formula & space group & functional & result \\
\hline
Sr$_2$InOsO$_6$ & P2$_1$/c & r2SCAN & mean on site force constant (Sr) 110 N/m; mean on site force constant (In) 276 N/m; mean on site force constant (Os) 617 N/m; mean on site force constant (O) 184 N/m \\
Ca3SiO & Pnma & r2SCAN & mean on site force constant (Ca) 96 N/m; mean on site force constant (Si) 67 N/m; mean on site force constant (O) 122 N/m \\
LiCoC$_4$O$_4$ & P$\bar{4}$3m & r2SCAN & mean on site force constant (Li) 67 N/m; mean on site force constant (Co) 607 N/m; mean on site force constant (C) 681 N/m; mean on site force constant (O) 540 N/m \\
BaFe3(PO4)3 & Imma & r2SCAN+U & mean on site force constant (Ba) 111 N/m; mean on site force constant (Fe) 187 N/m; mean on site force constant (P) 977 N/m; mean on site force constant (O) 327 N/m \\
CuAlP$_2$S$_6$ & R3 & r2SCAN+rVV10 & mean on site force constant (Cu) 94 N/m; mean on site force constant (Al) 121 N/m; mean on site force constant (P) 374 N/m; mean on site force constant (S) 166 N/m \\
K2CuBr3 & Pnma & r2SCAN+rVV10 & mean on site force constant (K) 31 N/m; mean on site force constant (Cu) 42 N/m; mean on site force constant (Br) 51 N/m \\
La$_2$SnS$_5$ & Pbam & r2SCAN & mean on site force constant (La) 113 N/m; mean on site force constant (Sn) 146 N/m; mean on site force constant (S) 100 N/m \\
Y$_3$InS$_6$ & Pnnm & r2SCAN & mean on site force constant (Y) 121 N/m; mean on site force constant (In) 136 N/m; mean on site force constant (S) 113 N/m \\
SrNi(SO$_4$)$_2$ & R$\bar{3}$ & r2SCAN+U & mean on site force constant (Sr) 66 N/m; mean on site force constant (Ni) 184 N/m; mean on site force constant (S) 1244 N/m; mean on site force constant (O) 369 N/m \\
Fe2NiSi & F-43m & r2SCAN & mean on site force constant (Fe) 200 N/m; mean on site force constant (Ni) 149 N/m; mean on site force constant (Si) 149 N/m \\
Pb$_2$As$_3$O$_6$Br & P2$_1$/m & r2SCAN & mean on site force constant (Pb) 91 N/m; mean on site force constant (As) 377 N/m; mean on site force constant (O) 203 N/m; mean on site force constant (Br) 24 N/m \\
melilite-type La$_2$Be$_2$GeO$_7$ & - & r2SCAN & mean on site force constant (La) 206 N/m; mean on site force constant (Be) 243 N/m; mean on site force constant (Ge) 594 N/m; mean on site force constant (O) 232 N/m \\
Ca$_3$TeO$_6$ & R$\bar{3}$ & r2SCAN & mean on site force constant (Ca) 152 N/m; mean on site force constant (Te) 742 N/m; mean on site force constant (O) 203 N/m \\
Ca(HSeO3)2·H2O & P-1 & r2SCAN & mean on site force constant (Ca) 116 N/m; mean on site force constant (H) 224 N/m; mean on site force constant (Se) 563 N/m; mean on site force constant (O) 313 N/m \\
KNaReH9 & Pnma & r2SCAN & mean on site force constant (K) 31 N/m; mean on site force constant (Na) 31 N/m; mean on site force constant (Re) 1046 N/m; mean on site force constant (H) 104 N/m \\
AgPtTeO$_6$ & C2/c & r2SCAN & mean on site force constant (Ag) 126 N/m; mean on site force constant (Pt) 698 N/m; mean on site force constant (Te) 589 N/m; mean on site force constant (O) 228 N/m \\
Na$_6$O(SO$_4$)$_2$ & Fm$\bar{3}$m & r2SCAN & mean on site force constant (Na) 58 N/m; mean on site force constant (S) 1248 N/m; mean on site force constant (O) 330 N/m \\
CaHf4(PO4)6 & R-3 & r2SCAN & mean on site force constant (Ca) 85 N/m; mean on site force constant (Hf) 429 N/m; mean on site force constant (P) 1033 N/m; mean on site force constant (O) 361 N/m \\
Ca$_3$GaP$_3$ & Cmce & r2SCAN & mean on site force constant (Ca) 72 N/m; mean on site force constant (Ga) 164 N/m; mean on site force constant (P) 110 N/m \\
Mg$_3$Ni$_5$O$_8$ & R$\bar{3}$m & r2SCAN+U & mean on site force constant (Mg) 180 N/m; mean on site force constant (Ni) 204 N/m; mean on site force constant (O) 184 N/m \\
rock salt TlBr & - & r2SCAN+rVV10 & mean on site force constant (Tl) 25 N/m; mean on site force constant (Br) 25 N/m \\
TlCuZrSe$_3$ & Cmcm & r2SCAN & mean on site force constant (Tl) 20 N/m; mean on site force constant (Cu) 70 N/m; mean on site force constant (Zr) 114 N/m; mean on site force constant (Se) 107 N/m \\
RbSeF$_5$ & Pnma & r2SCAN & mean on site force constant (Rb) 32 N/m; mean on site force constant (Se) 508 N/m; mean on site force constant (F) 123 N/m \\
Ba2LaCu5S6 & C2/m & r2SCAN & mean on site force constant (Ba) 65 N/m; mean on site force constant (La) 141 N/m; mean on site force constant (Cu) 66 N/m; mean on site force constant (S) 106 N/m \\
HfTiF$_6$ & R$\bar{3}$m & r2SCAN+U & mean on site force constant (Hf) 500 N/m; mean on site force constant (Ti) 217 N/m; mean on site force constant (F) 124 N/m \\
Zr$_2$Se & Pnnm & r2SCAN & mean on site force constant (Zr) 150 N/m; mean on site force constant (Se) 157 N/m \\
ottemannite Sn$_2$S$_3$ & - & r2SCAN+rVV10 & mean on site force constant (Sn) 126 N/m; mean on site force constant (S) 113 N/m \\
Sr$_9$Ni$_7$O$_{21}$ & R$\bar{3}$c & r2SCAN+U & mean on site force constant (Sr) 118 N/m; mean on site force constant (Ni) 453 N/m; mean on site force constant (O) 187 N/m \\
Zn2PN3 & Cmc21 & r2SCAN & mean on site force constant (Zn) 167 N/m; mean on site force constant (P) 693 N/m; mean on site force constant (N) 366 N/m \\
CsB$_3$O$_5$ & P2$_1$2$_1$2$_1$ & r2SCAN & mean on site force constant (Cs) 30 N/m; mean on site force constant (B) 625 N/m; mean on site force constant (O) 443 N/m \\
YS$_2$ & C2/m & r2SCAN & mean on site force constant (Y) 137 N/m; mean on site force constant (S) 130 N/m \\
B-type Lu$_2$O$_3$ & - & r2SCAN & mean on site force constant (Lu) 258 N/m; mean on site force constant (O) 181 N/m \\